Simulation summary

monoclinic SrCu2SiSe4 [C2] | r2SCANh | conventional cell volume (16 atoms): 378.4 Å³
orthorhombic ordered In0.8Al0.2As [Imm2] | DFT-r2SCAN | volume of the unit cell: 544.8 Å³ | number of atoms in the cell: 20
rhombohedral NaAg3ZrSe3S [R3m] | DFT-r2SCAN | unit cell volume (hexagonal axes, 27 atoms): 734.6 Å³
orthorhombic Rb3InAs2 [Ibam] | r2SCAN+rVV10 | conventional cell volume: 864.5 Å³ | number of formula units Z: 4